## HfNbO4 (space group P-4m2, #115)
SevenNet-0 (machine-learned potential) results
unit cell volume (Z = 1): 67.46 Å³

## Tl2PaPuS4 (space group P2/m, #10)
r2SCAN+rVV10 results
unit cell volume (8 atoms): 212.7 Å³
volume per atom: 26.59 Å³

## Ti3NbC4 (space group Pm-3m, #221)
GGA-PBEsol results
conventional cell volume (Z = 1): 81.68 Å³

## Ge3SiO8 (space group P2/m, #10)
rigid-ion Morse (force field) results
cell volume V: 109.6 Å³
number of formula units Z: 1
volume per atom: 9.135 Å³